| crystal | symmetry | theory | result |
|---|---|---|---|
| TiNbWAg | Pmmm | AM05 | conventional cell volume 65.17 Å³; number of formula units Z 1 |
| cubic MnRhAgSn | F-43m | BLYP | unit cell volume 286.1 Å³; number of formula units Z 4 |
| rhombohedral Mg2Cd3SeTe4 | R3m | PBEsol | volume of the conventional unit cell (hexagonal axes) 974.9 Å³; number of atoms in the cell 30 |
| orthorhombic Rb7NbAs4 | Pmn2_1 | r2SCAN+rVV10 | cell volume (24 atoms) 849.8 Å³ |
| Pb7STe6 | R-3m | r2SCAN | unit cell volume (hexagonal axes) 1411 Å³; number of atoms in the cell 42 |
| orthorhombic Ti3VO8 | Immm | PET-OMat-S (machine-learned potential) | unit cell volume (Z = 2) 254.8 Å³; volume per atom 10.62 Å³ |
| monoclinic Sr3IrO5 | P2_1 | r2SCAN | volume of the unit cell 270.5 Å³; number of atoms in the cell 18; volume per atom 15.03 Å³ |
| trigonal GeBi3SbS7 | P3m1 | rVV10 | volume of the unit cell 306.0 Å³; number of formula units Z 1 |